DFT results

GGA-PBEsol run on B1 BiY finished: unit cell volume (Z = 4) = 242.7 Å³
PET-OMAD-S (machine-learned potential) run on Ru₄NbTa₃ [Imm2] finished: unit cell volume = 247.3 Å³, number of formula units Z = 2, volume per atom = 15.45 Å³
r²SCAN run on NiZn2Si2 [C2/m] finished: cell volume = 279.2 Å³, number of atoms in the cell = 20
r²SCAN+D3(BJ) run on C₇H₆N₂ [P2₁] finished: unit cell volume (Z = 2) = 277.5 Å³
CHGNet 0.3.0 (machine-learned potential) run on PbTi2ZrO6 [R32] finished: unit cell volume (hexagonal axes, 30 atoms) = 365.3 Å³
MACE-MPA-0 (machine-learned potential) run on GeSiO4 [P321] finished: volume of the conventional unit cell = 208.3 Å³, number of formula units Z = 2, volume per atom = 17.36 Å³
GGA-PBEsol run on MoTa [P4/nmm] finished: unit-cell volume = 130.7 Å³, number of atoms in the cell = 8, volume per atom = 16.34 Å³
r²SCAN run on Rh₂Yb [Fd3̄m] finished: volume of the unit cell (Z = 8) = 415.4 Å³
r²SCAN run on Sr5Zn5Ga2 [C2/m] finished: volume of the conventional unit cell = 681.4 Å³, number of atoms in the cell = 24
r²SCANh run on FeCu₃Na₄O₈ [P2/m] finished: unit-cell volume = 173.0 Å³, number of formula units Z = 1
vdW-DF3-opt2 run on zinc-blende GaN [F4̄3m] finished: volume of the conventional unit cell = 92.72 Å³, number of formula units Z = 4
PET-OMAD-S (machine-learned potential) run on 10H-SiC [P3m1] finished: unit-cell volume (Z = 10) = 207.0 Å³
r²SCAN run on Ti₄BiBa₂TlO₁₂ [Amm2] finished: cell volume (Z = 2) = 543.6 Å³
r²SCAN run on Zn₃CuRh₂U₃H₂ [P6̄2m] finished: volume of the unit cell (11 atoms) = 179.4 Å³
AM05 run on Al₃P₂As [P3m1] finished: cell volume V = 127.9 Å³, number of formula units Z = 1
GGA-PBE run on TiNbC2 [R-3m] finished: cell volume V (hexagonal axes, Z = 3) = 128.6 Å³
r²SCAN run on anatase TiO2 [I41/amd] finished: volume of the conventional unit cell = 137.5 Å³, number of atoms in the cell = 12, volume per atom = 11.46 Å³
PBE+D3 run on Rh₂Gd [Fd3̄m] finished: unit cell volume (24 atoms) = 418.8 Å³
r²SCAN run on NaSrAlH6 [F-43m] finished: unit-cell volume (Z = 4) = 403.9 Å³
PET-OMAD-S (machine-learned potential) run on SnAu₂MgS₄ [I4̄2m] finished: unit cell volume = 368.0 Å³, number of formula units Z = 2, volume per atom = 23.00 Å³
GGA-PBE run on wurtzite InAs finished: unit cell volume = 120.3 Å³, number of atoms in the cell = 4
r²SCAN run on IrZr [P2₁/m] finished: unit cell volume = 72.44 Å³, number of formula units Z = 2
DFT-LDA run on W₃Mo [Fm3̄m] finished: unit-cell volume = 244.3 Å³, number of formula units Z = 4
GGA-PBEsol run on Ti2Nb2C3 [C2/m] finished: unit cell volume (14 atoms) = 164.8 Å³